First-principles data

## 2D layered Cs₃Sb₂I₉
PET-OMat-S (machine-learned potential) results
unit-cell volume (14 atoms): 694.8 Å³

## Pd₈SbSe₂ (space group C2/m)
DFT (r2SCAN) results
unit-cell volume: 358.9 Å³
number of formula units Z: 2

## Rb₂SnBi₂ (space group Ibam)
r²SCAN+rVV10 results
unit-cell volume (20 atoms): 894.6 Å³
volume per atom: 44.73 Å³

## TiTaMo₂ (space group Fm-3m)
DFT (LDA) results
unit-cell volume (Z = 4): 246.7 Å³

## In₃AlSb₂As₂ (space group Pmm2)
DFT (LDA) results
unit-cell volume: 235.5 Å³
number of formula units Z: 1

## RbSr₂BiO₅ (space group Pnma)
DFT (r2SCAN) results
unit-cell volume: 635.8 Å³
number of formula units Z: 4
volume per atom: 17.66 Å³

## HfFeSe (space group F-43m)
DFT-PBE results
unit-cell volume: 197.5 Å³
number of formula units Z: 4

## TaNb₂Ge₆ (space group C222)
vdW-DF3-opt1 results
unit-cell volume (Z = 2): 287.9 Å³

## HgGaSbTe (space group Pmm2)
r²SCAN+rVV10 results
unit-cell volume (Z = 1): 126.9 Å³
volume per atom: 31.72 Å³

## XeBr₂ (space group P4/m)
r²SCAN+rVV10 results
unit-cell volume: 265.3 Å³
number of formula units Z: 2

## ThC (space group Cmcm)
DFT (r2SCAN) results
unit-cell volume (8 atoms): 156.7 Å³

## LaNi2In (space group R-3m)
DFT-PBEsol results
unit-cell volume (hexagonal axes, Z = 3): 232.9 Å³

## HgCdSeTe (space group R3m)
DFT-PBEsol results
unit-cell volume (hexagonal axes, 12 atoms): 378.7 Å³

## ZnCd₂O₃ (space group Cc)
MACE-MPA-0+D3(BJ) (machine-learned potential) results
unit-cell volume: 358.0 Å³
number of atoms in the cell: 24

## GeBiSbTe₄ (space group R3m)
optB88-vdW results
unit-cell volume (hexagonal axes, 21 atoms): 714.4 Å³
volume per atom: 34.02 Å³

## BaSrNF (space group R3m)
DFT (r2SCAN) results
unit-cell volume (hexagonal axes): 249.8 Å³
number of atoms in the cell: 12
volume per atom: 20.82 Å³